Sc2Pt4InSi (scandium platinum indium silicide) (space group Amm2)
functional: DFT (r2SCAN)
mean Bader charge (Sc): 1.70 e
mean Bader charge (Pt): -1.19 e
mean Bader charge (In): 0.48 e
mean Bader charge (Si): 0.88 e

Pd6SbAs2 (space group C2/m)
functional: DFT (r2SCAN)
interband ε2 (0.5 eV): 102
interband ε2 (0.75 eV): 60
interband ε2 (1 eV): 46
interband ε2 (1.25 eV): 39
interband ε2 (1.5 eV): 28
interband ε2 (2 eV): 19

P63/mmc MoTe2(0001) on Cmm2 V2MoO8(010)
functional: r2SCAN+rVV10
work of separation: 0.40 J/m²
shortest distance across: 3.16 Å
interface dipole: -1.87 eV

intermetallic ZrPt9Zn2 (space group P4/mmm)
functional: DFT (r2SCAN)
remark: metallic, and in good metals electrons carry most of the heat
bulk over shear modulus: 2.73
longitudinal sound speed: 4.43 km/s
transverse sound speed: 2.20 km/s
mean sound speed: 2.47 km/s
Debye temperature: 296 K
minimum lattice thermal conductivity: 0.80 W/(m K)

Ta3RuRh2 (space group P4/mmm)
functional: DFT (r2SCAN)
field gradient Vzz (Ru): 5.91 ×10²¹ V/m²
field gradient's asymmetry (Ru): 0.00
quadrupole coupling size (Ru): 65.7 MHz
highest NQR line (Ru): 19.7 MHz

chalcopyrite MgSnAs2
functional: r2SCAN+rVV10
mean on site force constant (Mg): 94 N/m
mean on site force constant (Sn): 168 N/m
mean on site force constant (As): 140 N/m

Y4AsBi2Sb (space group Cmmm)
functional: DFT (r2SCAN)
density of states within about 0.4 eV of the Fermi level: 0.123 states/eV per atom
highest zone-centre vibration of the computed cell: 193.2 cm⁻¹
energy of mixing from Y4AsSb3 and Y4AsBi3 in the Cmmm structure: 10.38 meV/atom

intermetallic ZrCu4Ag (space group F-43m), (100) facet, terminated by half a plane of Ag over 2 Cu
functional: DFT (r2SCAN)
outer atoms move out from slab middle (Ag): -0.22 Å